Simulation summary

r2SCAN with HSE06 band edges gives C at the N position in YZn3N3 (P6_3/mmc) (4f site at (1/3, 2/3, 0.08)) an ε(0/-1) − Ev of 0.03 eV and an Ec − ε(0/-1) of 1.82 eV.